1. a-Al50N50, Ag_i, site average: HSE06 (remark: this method failed its lab check in oxides; a learned potential made the glass; the carrier often lies away from the defect) transition level above valence band (+1/-1) 2.82 eV, transition level below conduction band (+1/-1) 0.69 eV
2. rhombohedral SnCaF6 in R-3, O_F: r2SCAN with HSE06 band edges transition level above valence band (+2/+1) 0.28 eV, transition level below conduction band (+2/+1) 7.87 eV, transition level above valence band (+1/0) 1.99 eV, transition level below conduction band (+1/0) 6.16 eV, transition level above valence band (0/-1) 5.00 eV, transition level below conduction band (0/-1) 3.15 eV
3. wurtzite GaN in P63mc, vacancy of Ga next to interstitial F: r2SCAN (remark: v_Ga–F_i(-4) may not be converged; v_Ga–F_i can rearrange into a lower defect) transition level above valence band (-2/-4) 2.32 eV
4. tetragonal La5Li5Si4N12 in P-4b2, Li_La, Wyck. 2d, x/a = 0, y/b = 0.5, z/c = 0.5: r2SCAN with HSE06 band edges (remark: further charges may be stable) transition level above valence band (-1/-2) 1.05 eV, transition level below conduction band (-1/-2) 2.49 eV